First-principles data

Crystal & Space group & Method & Result \\
\hline
Ca2NiIrN2 & P42/mnm & DFT-r2SCAN & shear modulus 59.6 GPa; Young's modulus 154 GPa; ν 0.29; mass per unit volume 6.37 g/cm³; hydrostatic bulk modulus 107 GPa; A^U 2.3 \\
La$_{2}$AuAl$_{3}$ & P6$_{3}$/mmc & DFT-r2SCAN & shear modulus 45.7 GPa; Young's modulus 115 GPa; ν 0.26; mass per unit volume 7.02 g/cm³; hydrostatic bulk modulus 80.3 GPa; A^U 0.03 \\
Fe$_{2}$Zn & P$\bar{3}$m1 & DFT-r2SCAN & shear modulus 63.0 GPa; Young's modulus 165 GPa; ν 0.31; mass per unit volume 8.12 g/cm³; hydrostatic bulk modulus 145 GPa; A^U 5.9 \\
Sn$_{3}$AsTeS & P2$_{1}$/m & r2SCAN+rVV10 & shear modulus 12.6 GPa; Young's modulus 33.4 GPa; ν 0.32; mass per unit volume 5.34 g/cm³; hydrostatic bulk modulus 29.0 GPa; A^U 2.9 \\
Sr$_{8}$Ga$_{2}$Sn & C2/m & DFT-r2SCAN & shear modulus 11.8 GPa; Young's modulus 29.5 GPa; ν 0.25; mass per unit volume 3.70 g/cm³; hydrostatic bulk modulus 18.8 GPa; A^U 1.7 \\
Bi$_{2}$Sb$_{2}$S$_{3}$ & R$\bar{3}$m & r2SCAN+D4 & shear modulus 19 GPa; Young's modulus 48 GPa \\
Ni$_{4}$ZnGa$_{3}$ & P4/mmm & DFT-r2SCAN & shear modulus 48.0 GPa; Young's modulus 132 GPa; ν 0.37; mass per unit volume 8.93 g/cm³; hydrostatic bulk modulus 175 GPa; A^U 7.7 \\
La2ZnAl & Pmm2 & DFT-r2SCAN & shear modulus 22.1 GPa; Young's modulus 56.4 GPa; ν 0.28; mass per unit volume 5.88 g/cm³; hydrostatic bulk modulus 41.4 GPa; A^U 1.9 \\
La$_{2}$MgCu$_{4}$Si$_{3}$ & P$\bar{4}$m2 & DFT-r2SCAN & shear modulus 56.3 GPa; Young's modulus 142 GPa; ν 0.26; mass per unit volume 5.97 g/cm³; hydrostatic bulk modulus 97.2 GPa; A^U 0.36 \\
C$_{10}$H$_{6}$CaN$_{4}$O$_{4}$ & I4$_{1}$/amd & r2SCAN+rVV10 & shear modulus 10.1 GPa; Young's modulus 27.2 GPa; ν 0.35; mass per unit volume 1.77 g/cm³; hydrostatic bulk modulus 29.7 GPa; A^U 7.3 \\
Mo5Ge3 & I4/mcm & DFT-r2SCAN & shear modulus 106 GPa; Young's modulus 275 GPa; ν 0.30; mass per unit volume 9.64 g/cm³; hydrostatic bulk modulus 231 GPa; A^U 0.08 \\
Li$_{10}$Au$_{3}$Ge$_{3}$Te$_{2}$ & R3m & DFT-r2SCAN & shear modulus 19 GPa; Young's modulus 51 GPa \\
Sr$_{3}$SiP$_{4}$ & Pnma & DFT-r2SCAN & shear modulus 31.4 GPa; Young's modulus 77.5 GPa; ν 0.23; mass per unit volume 3.50 g/cm³; hydrostatic bulk modulus 47.6 GPa; A^U 0.33 \\
LaYNi4Ga2 & P-6m2 & DFT-r2SCAN & shear modulus 36.5 GPa; Young's modulus 97.0 GPa; ν 0.33; mass per unit volume 7.23 g/cm³; hydrostatic bulk modulus 90.3 GPa; A^U 1.0 \\
BaMgIrAl$_{2}$ & P4/mmm & DFT-r2SCAN & shear modulus 45.3 GPa; Young's modulus 112 GPa; ν 0.24; mass per unit volume 5.71 g/cm³; hydrostatic bulk modulus 71.6 GPa; A^U 1.8 \\
Ho6RhBi2 & P-62m & r2SCAN+rVV10 & shear modulus 33.3 GPa; Young's modulus 85.8 GPa; ν 0.29; mass per unit volume 10.3 g/cm³; hydrostatic bulk modulus 67.8 GPa; A^U 0.43 \\
Na$_{2}$LaSe & P4/nmm & DFT-PBEsol & shear modulus 10 GPa; Young's modulus 25 GPa \\
TbAu3In2 & P63/mmc & DFT-r2SCAN & shear modulus 29 GPa; Young's modulus 80 GPa \\
LuHCl & R$\bar{3}$m & r2SCAN+rVV10 & shear modulus 21.4 GPa; Young's modulus 54.5 GPa; ν 0.27; mass per unit volume 6.96 g/cm³; hydrostatic bulk modulus 34.3 GPa \\
Ba$_{3}$Cu$_{4}$As$_{4}$ & C2/m & DFT-r2SCAN & shear modulus 33 GPa; Young's modulus 79 GPa \\
Li$_{3}$TbBi$_{2}$ & P$\bar{3}$m1 & DFT-r2SCAN & shear modulus 32.2 GPa; Young's modulus 76.9 GPa; ν 0.19; mass per unit volume 7.28 g/cm³; hydrostatic bulk modulus 41.9 GPa; A^U 0.89 \\
Ca$_{2}$LaSe$_{3}$ & P$\bar{3}$m1 & r2SCAN+rVV10 & shear modulus 37.0 GPa; Young's modulus 92.1 GPa; ν 0.24; mass per unit volume 4.76 g/cm³; hydrostatic bulk modulus 60.1 GPa; A^U 1.0 \\
Sr$_{3}$B$_{6}$O$_{11}$F$_{2}$ & P2$_{1}$ & DFT-r2SCAN & shear modulus 49.0 GPa; Young's modulus 125 GPa; ν 0.27; mass per unit volume 3.71 g/cm³; hydrostatic bulk modulus 87.5 GPa; A^U 1.9 \\
NaPb$_{6}$GdTh$_{8}$Cl$_{48}$ & P$\bar{3}$ & r2SCAN+rVV10 & shear modulus 8 GPa; Young's modulus 22 GPa \\
Zn$_{2}$FeSbO$_{6}$ & R3 & r2SCAN+U & shear modulus 83.8 GPa; Young's modulus 220 GPa; ν 0.32; mass per unit volume 6.31 g/cm³; hydrostatic bulk modulus 197 GPa; A^U 0.09 \\
CuLi$_6$B$_4$O$_{10}$ & P$\bar{1}$ & DFT-r2SCAN & shear modulus 35.3 GPa; Young's modulus 90.1 GPa; ν 0.28; mass per unit volume 2.58 g/cm³; hydrostatic bulk modulus 53.6 GPa; A^U 4.1 \\
Na$_{2}$Mg(SO$_{3}$)$_{2}$·2H$_{2}$O & P$\bar{1}$ & r2SCAN+rVV10 & shear modulus 18.0 GPa; Young's modulus 46.0 GPa; ν 0.28; mass per unit volume 2.35 g/cm³; hydrostatic bulk modulus 25.0 GPa; A^U 4.6 \\
Ba2Ag2SbP & P-6m2 & r2SCAN+rVV10 & shear modulus 31.5 GPa; Young's modulus 78.3 GPa; ν 0.25; mass per unit volume 6.24 g/cm³; hydrostatic bulk modulus 49.1 GPa; A^U 0.21 \\
Sr$_{2}$RhAg & P2$_{1}$/m & DFT-r2SCAN & shear modulus 18.6 GPa; Young's modulus 48.0 GPa; ν 0.29; mass per unit volume 5.72 g/cm³; hydrostatic bulk modulus 38.1 GPa; A^U 0.31 \\
RbNaMo$_{3}$O$_{10}$ & Pnma & DFT-r2SCAN & shear modulus 19.7 GPa; Young's modulus 50.5 GPa; ν 0.28; mass per unit volume 4.12 g/cm³; hydrostatic bulk modulus 31.0 GPa; A^U 2.5 \\
ScFeGe & P4/nmm & DFT-r2SCAN & shear modulus 64.9 GPa; Young's modulus 162 GPa; ν 0.25; mass per unit volume 5.78 g/cm³; hydrostatic bulk modulus 107 GPa; A^U 0.63 \\
HgCd$_{3}$ & P6$_{3}$/mmc & r2SCAN+rVV10 & shear modulus 15 GPa; Young's modulus 41 GPa \\